DFT results

## CaPdZnSn2 (No. 119)
r2SCAN results
energy above hull: 82 meV/atom
cohesive energy: 3.33 eV/atom
states at Fermi level: 0.36 per eV per atom
unenhanced Sommerfeld coefficient: 4.25 mJ/(mol K²)
density: 6.55 g/cm³
formation energy with spin-orbit coupling: -0.492 eV/atom

## Ag3Sn
r2SCAN results
volume change on forming from the elements: -5.20 %
heat of formation: -5.16 kJ/mol
energy above competing phases: -5.2 kJ/mol

## MgHfPd2Ga2 (No. 164)
r2SCAN results
energy above hull: 54 meV/atom
cohesive energy: 4.28 eV/atom
states at Fermi level: 0.47 per eV per atom
unenhanced Sommerfeld coefficient: 6.60 mJ/(mol K²)
density: 9.18 g/cm³
formation energy with spin-orbit coupling: -0.621 eV/atom

## NbCo2 (No. 194), [0001] axis strained uniaxially by -1.5%
PBEsol+DMFT results
electronic heat capacity coefficient γ: 16.683 mJ/(mol K²)
experimental value: unstrained NbCo2 (MgCu2 type, Fd-3m): Sommerfeld coefficient = 18.9 mJ/(mol K²)